formula	space group	case	method	remark	result
FeCaB₁₄	Imma	-	r²SCAN	-	mean Ca Bader volume 11.5 Å^3; mean Fe Bader volume 8.8 Å^3; mean B Bader volume 7.7 Å^3
rock-salt NaBr	-	under uniaxial strain of -2% in the [110] direction	GGA-PBEsol	-	lowest optical phonon frequency at Γ (imaginary shown as negative) 135.5 cm^-1
ScYSrTe₄	P2/m	-	GGA-PBEsol	-	m_h* (harmonic average over directions) 0.288 m0; shear modulus (VRH average) 20.35 GPa; Young's modulus (Voigt–Reuss–Hill average) 51.00 GPa; Γ-point frequency of the computational cell's topmost phonon branch 222.7 cm^-1; mixing energy relative to SrY₂Te₄ and SrSc₂Te₄ in the P2/m structure 7.165 meV atom⁻¹; ν_H 0.253
Cu₃Na₂Ge₄O₁₂	P-1	T/K = 600	r²SCAN	-	ω at 50% κ_ph accumulation 52 cm^-1; ω at 90% κ_ph accumulation 245 cm^-1
MgCa₂BaSi₂O₈	P-3	antimony-for-silicon substitution, substituted fraction x = 1/6	HSE	doubtful: it includes the strain energy of another functional's geometry	substitution energy 7.33 eV
Rh2Cu7	Fmmm	on the lattice of Rh2Pt7	GGA-PBEsol	-	DOS within ~0.2 eV of E_F 0.900 states/eV per atom
MgKRbO₂	I4mm	-	HSE	-	calculated band-gap energy 2.14 eV
InAu₃	Pmmn	under uniaxial strain of -1% in the [001] direction	GGA-PBEsol	-	lowest optical phonon frequency at Γ (imaginary shown as negative) 48.07 cm^-1